Simulation summary

NaTcO₅P in No. 15 was studied in r²SCAN shifted to the HSE06 gap, where its RI (589 nm, ⊥ bc plane) equals 1.91, its refractive index n along [010] at λ = 589 nm equals 1.94 and its index of refraction along c at a wavelength of 589 nm equals 2.88.
Ga₄Mg₈Sr in No. 139 was studied in r2SCAN, where its volume equals 21.3 Å³ per atom.
KH₄C₂PO₆ in No. 4 was studied in r2SCAN, where its frequency of the most intense IR-active phonon equals 2454 cm⁻¹, its intensity of the strongest infrared line equals 4427 km/mol, its combined IR intensity of all vibrational modes equals 13988 km/mol and its highest LO frequency of the IR-active modes equals 3113 cm⁻¹.
Within r2SCAN, Pd₁₄NbZr in No. 123 is found to have a real part of the relative permittivity at 633 nm of -3.7 and an absorptive part ε2 of the complex permittivity for 633 nm light of 31.